Ge3Si [P-4m2], (100) surface, ending in 2 Ge over GeSi, from the bulk band edges | r2SCAN | E_vac − E_CBM 4.25 eV
Pd3AuAl2 [P21/m] | r2SCAN | avg. Bader vol. (Pd) 18.6 Å³ | avg. Bader vol. (Au) 20.6 Å³ | avg. Bader vol. (Al) 6.2 Å³